First-principles data

With DFT-r2SCAN, we obtain for orthorhombic Sc6Zn2Ga in Immm an energy above hull of 65 meV/atom, a cohesive energy of 3.64 eV/atom, a states at Fermi level of 0.83 per eV per atom, an unenhanced Sommerfeld coefficient of 17.73 mJ/(mol K²) and a density of 4.11 g/cm³.
Calculations on orthorhombic CaNi2GeN in Cmcm with DFT-r2SCAN yield an energy above hull of 71 meV/atom, a cohesive energy of 4.55 eV/atom, a states at Fermi level of 0.47 per eV per atom, an unenhanced Sommerfeld coefficient of 5.50 mJ/(mol K²) and a density of 5.97 g/cm³.
Calculations on orthorhombic Ti5Ga2Sb2 in Cmce with DFT-r2SCAN yield an energy above hull of 31 meV/atom, a cohesive energy of 4.36 eV/atom, a states at Fermi level of 0.67 per eV per atom, an unenhanced Sommerfeld coefficient of 14.31 mJ/(mol K²), a density of 6.31 g/cm³ and a formation energy with spin-orbit coupling of -0.565 eV/atom.
Calculations on hexagonal Ti4CuZnC2 in P-6m2 with DFT-r2SCAN yield an energy above hull of 106 meV/atom, a cohesive energy of 5.46 eV/atom, a states at Fermi level of 0.56 per eV per atom, an unenhanced Sommerfeld coefficient of 10.56 mJ/(mol K²) and a density of 5.38 g/cm³.
Calculations on hexagonal LaAgSi in P63/mmc with DFT-r2SCAN yield an energy above hull of 0.0 meV/atom, a cohesive energy of 4.45 eV/atom, a states at Fermi level of 0.15 per eV per atom, an unenhanced Sommerfeld coefficient of 1.05 mJ/(mol K²) and a density of 6.43 g/cm³.
With DFT-r2SCAN, we obtain for Ce3Y2ThN6 in C2/m an energy above hull of 16 meV/atom, a cohesive energy of 6.36 eV/atom, a states at Fermi level of 0.49 per eV per atom, an unenhanced Sommerfeld coefficient of 13.7 mJ/(mol K²), a density of 7.86 g/cm³ and a formation energy with spin-orbit coupling of -1.789 eV/atom.
Calculations on tetragonal Ni5SiP in P4/mmm with DFT-r2SCAN yield an energy above hull of 0.0 meV/atom, a cohesive energy of 4.97 eV/atom, a states at Fermi level of 0.60 per eV per atom, an unenhanced Sommerfeld coefficient of 9.94 mJ/(mol K²) and a density of 7.66 g/cm³.
With DFT-r2SCAN, we obtain for SrZnGa2Al in I-4m2 an energy above hull of 0.0 meV/atom, a cohesive energy of 2.95 eV/atom, a states at Fermi level of 0.23 per eV per atom, an unenhanced Sommerfeld coefficient of 2.75 mJ/(mol K²) and a density of 5.20 g/cm³.
Calculations on CaLa4Mg in P4/mmm with DFT-r2SCAN yield an energy above hull of 32 meV/atom, a cohesive energy of 3.27 eV/atom, a states at Fermi level of 0.99 per eV per atom, an unenhanced Sommerfeld coefficient of 14.04 mJ/(mol K²) and a density of 4.63 g/cm³.
Calculations on AgZr4Se8 in R-3m with r2SCAN+rVV10 yield an energy above hull of 65 meV/atom, a cohesive energy of 5.13 eV/atom, a states at Fermi level of 0.38 per eV per atom, an unenhanced Sommerfeld coefficient of 11.7 mJ/(mol K²) and a density of 5.56 g/cm³.
With DFT-r2SCAN, we obtain for orthorhombic Y6RuAg5 in Cmmm an energy above hull of 13 meV/atom, a cohesive energy of 4.11 eV/atom, a states at Fermi level of 0.73 per eV per atom, an unenhanced Sommerfeld coefficient of 20.6 mJ/(mol K²) and a density of 7.04 g/cm³.
With DFT-r2SCAN, we obtain for rhombohedral LaRh2Ga in R-3m an energy above hull of 101 meV/atom, a cohesive energy of 5.18 eV/atom, a states at Fermi level of 0.43 per eV per atom, an unenhanced Sommerfeld coefficient of 4.08 mJ/(mol K²) and a density of 8.77 g/cm³.